First-principles data

Calculations on RbIn3Ga2Te8 in #12 with r²SCAN+rVV10 yield a density of 5.67 g/cc, an energy above the lowest-energy combination of other phases of 28 meV per atom and a cohesion energy of 3.00 eV atom⁻¹.